Computed values

Compound; Method; Lowest ω_opt(Γ) (< 0 if imaginary) [cm⁻¹]
D0a MoNi3; GGA-PBEsol; 144.8